| compound | space group | functional | photon energy at which the interband ε<sub>2</sub> reaches 1 for the best-conducting or the mean polarization [eV] | lowest plasmon energy for the electric field along the most conductive direction or averaged over directions [eV] |
|---|---|---|---|---|
| orthorhombic SrPb<sub>2</sub>AuO<sub>6</sub> | Cmmm | r²SCAN, for the best-conducting or the mean polarisation | 0.39 | 1.38 |
| hexagonal NeHfCl<sub>3</sub> | P6<sub>3</sub>/mmc | r²SCAN+rVV10, for the best-conducting or the mean polarisation | 0.35 | 2.49 |